Calculated properties

ordered Sr0.5Ca0.5AuSb (Cm)
functional: AM05
remark: doubtful: the cell and its end members may not have kept one structure
energy of mixing from SrAuSb and CaAuSb in the P-6m2 structure: 7.394 meV/atom